HfRhIr (P6<sub>3</sub>/mmc); DFT-r2SCAN; Drude plasma energy ħΩ_p: 4.28 eV; √⟨v_F²⟩: 4.46 ×10⁵ m/s; electrical resistivity times electron MFP: 13.4 ×10⁻¹⁶ Ω m²; smallest intraband plasma frequency: 3.65 eV; maximum plasma frequency: 5.32 eV; ρλ product along the best axis: 9.11 ×10⁻¹⁶ Ω m²
CaScZn2 (P4/mmm); DFT-r2SCAN; Drude plasma energy ħΩ_p: 4.35 eV; √⟨v_F²⟩: 5.45 ×10⁵ m/s; electrical resistivity times electron MFP: 15.1 ×10⁻¹⁶ Ω m²; smallest intraband plasma frequency: 3.68 eV; maximum plasma frequency: 5.46 eV; ρλ product along the best axis: 10.3 ×10⁻¹⁶ Ω m²
AgBiGeTe<sub>3</sub> (Imm2); r2SCAN+rVV10; Drude plasma energy ħΩ_p: 0.75 eV; √⟨v_F²⟩: 4.42 ×10⁵ m/s; electrical resistivity times electron MFP: 438 ×10⁻¹⁶ Ω m²; smallest intraband plasma frequency: 0.36 eV; maximum plasma frequency: 1.16 eV; ρλ product along the best axis: 202 ×10⁻¹⁶ Ω m²
HfIn (C2/m); DFT-r2SCAN; Drude plasma energy ħΩ_p: 4.53 eV; √⟨v_F²⟩: 5.88 ×10⁵ m/s; electrical resistivity times electron MFP: 15.1 ×10⁻¹⁶ Ω m²; smallest intraband plasma frequency: 3.49 eV; maximum plasma frequency: 4.99 eV; ρλ product along the best axis: 13.0 ×10⁻¹⁶ Ω m²
YNi5P2 (Immm); DFT-r2SCAN; Drude plasma energy ħΩ_p: 3.16 eV; √⟨v_F²⟩: 2.59 ×10⁵ m/s; electrical resistivity times electron MFP: 14.8 ×10⁻¹⁶ Ω m²; smallest intraband plasma frequency: 2.88 eV; maximum plasma frequency: 3.45 eV; ρλ product along the best axis: 12.9 ×10⁻¹⁶ Ω m²
BaSn (Cmcm); DFT-r2SCAN; Drude plasma energy ħΩ_p: 1.67 eV; √⟨v_F²⟩: 4.15 ×10⁵ m/s; electrical resistivity times electron MFP: 81.3 ×10⁻¹⁶ Ω m²; smallest intraband plasma frequency: 0.79 eV; maximum plasma frequency: 2.23 eV; ρλ product along the best axis: 49.9 ×10⁻¹⁶ Ω m²
FeRu (P4/mmm); DFT-r2SCAN; Drude plasma energy ħΩ_p: 4.04 eV; √⟨v_F²⟩: 3.34 ×10⁵ m/s; electrical resistivity times electron MFP: 11.5 ×10⁻¹⁶ Ω m²; smallest intraband plasma frequency: 2.16 eV; maximum plasma frequency: 4.71 eV; ρλ product along the best axis: 8.62 ×10⁻¹⁶ Ω m²
NbNi<sub>2</sub>Se<sub>3</sub> (P2<sub>1</sub>/m); r2SCAN+rVV10; Drude plasma energy ħΩ_p: 1.80 eV; √⟨v_F²⟩: 2.00 ×10⁵ m/s; electrical resistivity times electron MFP: 34.3 ×10⁻¹⁶ Ω m²; smallest intraband plasma frequency: 0.94 eV; maximum plasma frequency: 2.62 eV; ρλ product along the best axis: 17.6 ×10⁻¹⁶ Ω m²